First-principles data

Formula; Symmetry; System; Method; Result
tetragonal La2Pt4InAl3; P-4m2; -; r2SCAN meta-GGA; "real part of the dielectric constant at a wavelength of 633 nm -5.9; ε″(633 nm) 12"
tetragonal Ti2Pd2AlSb; I-42d; point defect Va_{Sb}; r²SCAN with HSE06 band edges; "number of unpaired spins in charge state +1 0.00; number of unpaired spins in charge state 0 1; number of unpaired spins in charge state -1 2; number of unpaired spins in charge state -2 3"